Simulation summary

ZrCl3 in P-1 was studied in r²SCAN+rVV10, where its calculated E_gap equals 0.44 eV.
Within HSE06, monoclinic caesium diuranate (Cs2U2O7) in C2/m is found to have a calculated E_gap of 3.52 eV.
rhombohedral MgCaO2 in R-3m was studied in LDA+U, where its calculated E_gap equals 4.21 eV.
Within LDA, orthorhombic Al3PAsBi in Imm2 is found to have a calculated E_gap of 0.81 eV.